Computed values

## CaAg2IrF8 (calcium silver iridium fluoride) (P2/m, monoclinic), (001) slab, terminated by 3 F, with CaIr beneath
r2SCAN results
electron work function: 6.53 eV